First-principles data

When LaIrZn2 (space group #63) is calculated with r²SCAN, the energy of formation is -0.6 eV/atom.

When amorphous Ge31S50Se19 is calculated with r²SCAN+rVV10 (remark: a learned potential made the glass), the harmonic heat capacity (100 K) is 0.251 J/(g K), the harmonic heat capacity (150 K) is 0.325 J/(g K), the harmonic heat capacity (200 K) is 0.371 J/(g K), the harmonic heat capacity (250 K) is 0.399 J/(g K), the harmonic heat capacity (300 K) is 0.417 J/(g K) and the harmonic heat capacity (400 K) is 0.437 J/(g K).

We ran ωB97X on CaWO4 (calcium tungstate) (space group #88) and found that its calculated smallest direct gap is 11.08 eV.

We ran r²SCAN+rVV10 on C24H16Cl4I2N4O4Ru2 (space group #2) and found that its nearest neighbours (H–C) is 1.08 Å, its nearest neighbours (C–O) is 1.15 Å, its nearest neighbours (N–C) is 1.34 Å, its nearest neighbours (Ru–C) is 1.86 Å, its nearest neighbours (Ru–Cl) is 2.39 Å and its nearest neighbours (I–I) is 2.77 Å.

When ScTi14Re5OsB18 (space group #6) is calculated with r²SCAN, the shear modulus is 186 GPa and the Young's modulus is 449 GPa.

We ran r²SCAN on HgIr(PO4)2 (space group #12) and found that its electrons per atom (filled shells, O 2p) is 5.0 and its band centre from the Fermi level (filled shells, O 2p) is -4.73 eV.

When SmSF (001) (P4/nmm) with a TiN (100) (Fm-3m) overlayer is calculated with r²SCAN+rVV10 with HSE06 band edges (remark: this method failed a lab check: a barrier's change between two metals on one substrate; 4f levels left out), the electron barrier is -0.434 eV and the hole barrier is 2.47 eV.

We ran r²SCAN on the (0001) surface of Sc6Sn2O (space group #164) (thickness t = 5.1 Å) and found that its density of states within about 0.2 eV of the Fermi level is 1.111 states/eV per atom.

When TlMn4O8 (space group #12) is calculated with r²SCAN+U, the nearest neighbours (Mn–O) is 1.90 Å and the nearest neighbours (Tl–O) is 2.89 Å.

We ran r²SCAN on FrHgF4 (space group C2/c) and found that its nearest neighbours (Hg–F) is 2.04 Å and its nearest neighbours (Fr–F) is 3.04 Å.

When Ti3NbC2N2 (space group #166) is calculated with PET-MAD-S 1.6 (machine-learned potential), the volume is 10 Å³/atom.

When As2P (space group #8) is calculated with r²SCAN and r²SCAN+rVV10, the electronic permittivity is 12.4, the ionic permittivity is 0.18, the refractive index is 3.53, the birefringence is 0.625, the reflectance below the gap is 0.311 and the electronic polarisability is 13.0 Å³ per formula unit.

We ran DFT-LDA on BaPbHf2O6 (space group #225) (remark: doubtful) and found that its hole mass (harmonic mean over directions) is 1.449 m_e.

We ran r²SCAN on MnCo2Ga3 (space group P4/mmm) and found that its energy of formation is -0.2 eV/atom.

We ran r²SCAN + SOC on CoCrS3 (space group #11) and found that its magnetic anisotropy constant is 0.020 MJ/m³, its magnetic anisotropy energy is 0.010 meV per magnetic atom and its spin magnetisation is 0.43 T.

We ran r²SCAN on Ti2TaPb (space group #123) and found that its bulk modulus is 131 GPa.

We ran r²SCAN+rVV10 on the (01-111) surface of tetradymite-type Sb2Te2Se (space group #166) (Te termination above Sb) and found that its tensile surface stress averaged over directions is 0.0 N/m.

We ran r²SCAN on Y6In2Ga (space group #189) and found that its electrons per atom (filled shells, Ga 4s) is 1.2, its band centre from the Fermi level (filled shells, Ga 4s) is -6.12 eV, its electrons per atom (filled shells, Ga 4p) is 2.7 and its band centre from the Fermi level (filled shells, Ga 4p) is -1.41 eV.

We ran r²SCAN+rVV10 on CrHfCN (space group #51) (2/2 SL) and found that its density of states within about 0.4 eV of the Fermi level is 0.273 states/eV per atom, its spin polarisation near the Fermi level is 48.06 %, its largest spin moment on one atom is 2.541 μB and its orbital moment of the most magnetic element is -0.010 μB.

We ran r²SCAN+rVV10 with HSE06 band edges on a F dopant on a Se site in CdSe (cadmium selenide) (space group #186) (2b site (1/3, 2/3, 0.44), under the growth conditions most favorable for the defect) and found that its formation energy with Fermi level at valence band top (charge +1) is -0.13 eV, its formation energy with Fermi level at valence band top (charge 0) is 1.40 eV and its formation energy with Fermi level at valence band top (charge -1) is 3.06 eV.

When Rb2YCl5 (space group #62) is calculated with r²SCAN+rVV10, the volume is 28 Å³/atom.

We ran MACE-MPA-0+D3(BJ) (machine-learned potential) on ordered Hf0.5Zr0.5S2 (space group #164) (+2.25% (0001) biaxial strain) and found that its energy relative to the unstrained cell is 11.71 meV/atom and its mean in-plane stress, positive in tension is 3.612 GPa.

When CoAl6Ge2 (space group P-62m) is calculated with r²SCAN, the states at the Fermi level is 0.17 per eV per atom.

We ran HSE on ordered Cd0.75Zn0.25Se0.625Te0.375 (space group #156) and found that its calculated band gap is 0.9 eV.

When MAX-phase V2GeC is calculated with r²SCAN, the width of the hyperbolic range of photon energy is 0.00 eV, the chroma C* is 7, the lightness L* is 76.3, the redness a* is 4, the yellowness b* is 6 and the least plasma energy over polarisations is 4.02 eV.

When orthorhombic gallium(III) selenide is calculated with r²SCAN + SOC (remark: The undoped crystal's own electrons and holes change the coefficient by 10 μV/K or more up to 10¹⁸ per cm³ at 900 K, and the second set's often at heavier doping and lower temperature too. Those values hang on the gap, and on giving electrons and holes the same relaxation time. r2SCAN usually makes a gap too narrow. HSE06 gives these bands a gap of 1.61 eV), the undoped carriers of each sign (600 K) is 6.3e+14 per cm³ and the undoped carriers of each sign (900 K) is 4.7e+16 per cm³.

We ran r²SCAN on Ni8SiP2 (space group P-3) (remark: the crystal is unstable) and found that its energy given off on taking up solid Mg is 1.31 eV per Mg atom.

We ran r²SCAN on Ir2InB2 (space group I4/mmm) and found that its elastic constant (C11) is 326 GPa, its elastic constant (C12) is 110 GPa, its elastic constant (C13) is 151 GPa, its elastic constant (C33) is 310 GPa, its elastic constant (C44) is 58.6 GPa and its elastic constant (C66) is 67.8 GPa.

We ran HSE on LaPS4 (space group #142) and found that its electronic permittivity is 4.97, its refractive index is 2.23, its birefringence is 0.074, its reflectance below the gap is 0.145 and its electronic polarisability is 20.1 Å³ per formula unit.

When Ca5Sn2P6 (space group #55) (at T = 300 K) is calculated with r²SCAN, the median speed (heat carriers along the best direction) is 1.9 km/s and the median lifetime (heat carriers along the best direction) is 4.7 ps.

We ran r²SCAN+rVV10 on La2CoGaBi (space group #123) and found that its states at the Fermi level per eV per atom of its element (La 5d) is 0.51, its states at the Fermi level per eV per atom of its element (La 4f) is 0.061, its states at the Fermi level per eV per atom of its element (Co 3d) is 0.27, its states at the Fermi level per eV per atom of its element (Ga 4s) is 0.010, its states at the Fermi level per eV per atom of its element (Ga 4p) is 0.36 and its states at the Fermi level per eV per atom of its element (Bi 6s) is 0.010.

When Ca3HfTiMnO9 (space group #156) is calculated with GGA-PBEsol, the volume is 12 Å³/atom.